DFT results

When Lu₃AlC₂F₄ (space group Cm, monoclinic) is calculated with r²SCAN, the mean nearest-neighbor separation is 2.187 angstrom, the unit cell dimension b is 3.420 angstrom, the c-axis length is 5.999 angstrom and the interaxial angle β in the conventional cell is 113.6 deg. We ran GGA-PBEsol on a (001) slab of TaNb₁₁ (~15 Å thick, outermost Nb replaced by W) and found that its mean nearest-neighbor separation is 2.733 angstrom, its thickness d from the bottommost to the topmost atom is 12.52 angstrom and its substituent–host nearest-neighbor distance in the film is 2.606 angstrom. We ran r²SCAN on AuGaSSe (space group I212121) (on the lattice of AgGaSSe) and found that its mean nearest-neighbor separation is 2.385 angstrom and its mean Au-site bond distance (CN = 4) is 2.613 angstrom. When Rh₃Zn₂Sb (space group P3̄m1, trigonal) (uniaxial strain ∥ [112̄0]: +3%, transverse dimensions constant) is calculated with r²SCAN, the mean nearest-neighbor separation is 2.595 angstrom, the shortest Sb–neighbor distance in the first coordination shell is 2.649 angstrom and the maximum first-shell bond length around antimony is 2.694 angstrom. We ran GGA-PBEsol on a (100) slab of MoAlSb (~9 Å thick, outermost Al replaced by Ga) and found that its mean nearest-neighbor separation is 2.725 angstrom, its thickness d from the bottommost to the topmost atom is 7.139 angstrom and its substituent–host nearest-neighbor distance in the film is 2.794 angstrom. When BaIr₂BAs (space group I4mm, tetragonal) (+5.4% [110]/[001] shear strain) is calculated with r²SCAN, the mean nearest-neighbor separation is 2.418 angstrom, the shortest As–neighbor distance in the first coordination shell is 2.446 angstrom and the maximum first-shell bond length around arsenic is 2.461 angstrom. We ran r²SCAN on the (110) surface plane of SrSb₂ (space group P2₁/m, monoclinic) (9.5 Å thick film) and found that its mean nearest-neighbor separation is 2.993 angstrom, its geometric slab thickness excluding atomic radii is 8.515 angstrom and its shortest interatomic distance is 2.747 angstrom. We ran r²SCAN on the (001) surface plane of RuP₃ (space group P1̄, triclinic) (10.9 Å thick film) and found that its mean nearest-neighbor separation is 2.216 angstrom, its geometric slab thickness excluding atomic radii is 10.36 angstrom and its shortest interatomic distance is 2.149 angstrom. We ran r²SCAN on ZnN₆ (space group C2, monoclinic) (-2.4% equibiaxial strain in (001), other strain components zero) and found that its mean nearest-neighbor separation is 1.277 angstrom, its shortest N–neighbor distance in the first coordination shell is 1.134 angstrom and its maximum first-shell bond length around nitrogen is 1.217 angstrom. We ran r2SCAN+D3(BJ) on an atomically thin sheet of Hf₃TiTe₈ (space group R3̄m, rhombohedral) (1 monolayer) and found that its mean nearest-neighbor separation is 2.837 angstrom, its thickness d from the bottommost to the topmost atom is 3.536 angstrom and its a-axis length is 7.871 angstrom. When CdI2-type TiTe₂ (+1.5% [11̄00]/[0001] shear strain) is calculated with r2SCAN+D3(BJ), the mean nearest-neighbor separation is 2.759 angstrom, the shortest Ti–neighbor distance in the first coordination shell is 2.759 angstrom and the maximum first-shell bond length around titanium is 2.763 angstrom. We ran r²SCAN on PtAg (space group R-3m) (+1% biaxial strain in the (0001) plane, other dimensions held) and found that its mean nearest-neighbor separation is 2.825 angstrom, its shortest Ag–neighbor distance in the first coordination shell is 2.825 angstrom and its maximum first-shell bond length around silver is 2.921 angstrom.